DFT results

TaPt [No. 166] was studied in DFT (r2SCAN), where its ρλ perpendicular to the c-axis equals 5.930 10⁻¹⁶ Ω m², its out-of-plane (c-axis) ρλ product equals 15.32 10⁻¹⁶ Ω m² and its energy relative to the P4/mmm phase equals 330.2 meV/atom. Within r2SCAN+rVV10 with HSE06 band edges, substitutional N on the Se site (NSe) in clausthalite (PbSe) (Δμ at the growth limit of lowest defect ΔHf) is found to have a formation energy at the VBM for charge state 0 of 3.18 eV and a formation energy at the VBM for charge state -1 of 3.19 eV. K4Ru2OCl10 [No. 139] was studied in r2SCAN+rVV10 shifted to the HSE06 gap, where its optical absorption edge at 10 μm⁻¹ (direct transitions only) equals 1.89 eV and its theoretical maximum power conversion efficiency of a 0.5 μm thick solar cell from direct absorption equals 20.0 %. Within r2SCAN+rVV10, Rb2PdBr4 [P4/mmm] is found to have an energy offset between the first and second valence bands of 0.00 eV. Within hybrid DFT (HSE06), Ra3Y4O9 [No. 155] is found to have a calculated minimum direct energy gap of 4.40 eV, a calculated band gap including spin-orbit coupling of 4.38 eV and a calculated lowest direct energy gap with spin–orbit effects of 4.40 eV. Zr2W3B3 [No. 11] was studied in DFT (r2SCAN), where its V/N equals 13.1 Å3/atom. Bi substituting for Ge in Zr2TiGeO8 [P2] (1 in 4) was studied in hybrid DFT (HSE06), where its length of lattice vector a equals 5.481 Å, its unit cell dimension b equals 5.484 Å, its c equals 5.825 Å, its average distance from the dopant site to its 6 nearest neighbors equals 2.172 Å and its change in average atomic volume equals 3.209 %. Within DFT (r2SCAN), Ca5Al9 [No. 166] is found to have a D_calc of 2.34 g cm⁻³, a ΔE vs. competing phases of 11 meV/atom, a cohesion energy of 3.39 eV/atom and a density of states at the Fermi level of 0.45 per eV per atom. A Ge–vacancy defect pair (GeLa–VLa) in hexagonal La2O3 was studied in PBE0 (remark: the host may rearrange around Ge_La–v_La(0); Ge_La–v_La can rearrange into a lower defect; the host may rearrange around v_La(-1)), where its pairing energy for Ge_La^{•} + Vac_La′ ⇌ (Ge_La–Vac_La)^{×} (isolated defects minus complex) equals 0.41 eV. Within PBEsol + SOC, Y2CuAuAl6 [P4mm] is found to have a λ of 0.25, a relative contribution of the three lowest phonon branches to λ of 26 %, a superconducting transition temperature of 0.00 K, an anisotropic Tc of 0.00 K, an electronic heat capacity coefficient renormalised by electron-phonon coupling of 7.6 mJ/(K² mol of formula units) and a spin-summed Fermi-level DOS of 0.26 per eV per atom. Within DFT (r2SCAN), Hf3Zn2Al4 [No. 12] is found to have a color coordinate L* of 74, an a* of 2, a b* coordinate in CIELAB colour space of 0.00 and a C* of 2. Within r2SCAN+rVV10, C17H22N2O2 [No. 1] is found to have an electron effective mass at 15° from the a axis of 0.97 mₑ and an effective electron mass at 15° to the b* axis of 1.8 mₑ. amorphous Fe-B-C (10 at.% B and 5 at.% C, balance Fe) was studied in DFT (r2SCAN) (remark: a learned potential made the glass; some cells are partly ordered), where its cv (harmonic, 100 K) equals 0.238 J/(g K), its cv (harmonic, 150 K) equals 0.334 J/(g K), its cv (harmonic, 200 K) equals 0.390 J/(g K), its cv (harmonic, 250 K) equals 0.424 J/(g K), its cv (harmonic, 300 K) equals 0.445 J/(g K) and its cv (harmonic, 400 K) equals 0.470 J/(g K). Within r2SCAN+rVV10, TlAgGeBr4 [No. 11] is found to have an E_hull of 47 meV/atom, a cohesion energy of 2.83 eV/atom, a D_calc of 5.61 g cm⁻³ and a formation energy per atom including spin-orbit coupling of -0.584 eV/atom. C on Zr's site in amorphous ZrO2 (mean over sites) was studied in hybrid DFT (HSE06) (remark: this method missed its lab check; a learned potential made the glass), where its vertical trap level above the valence band edge for q = -2 → -1 equals 1.03 eV and its vertical CTL (-2 → -1) depth from the CBM equals 4.18 eV. Cs2PaI2Cl4 [No. 139] was studied in r2SCAN+rVV10, where its energy offset ΔE to the next same-spin valence band equals 2.10 eV and its splitting between the highest spin-up and highest spin-down valence states equals 2.13 eV.